First-principles data

With hybrid DFT (HSE06), we obtain for PuZnSrO₅ (space group C2/c) a calculated least direct gap of 2.50 eV.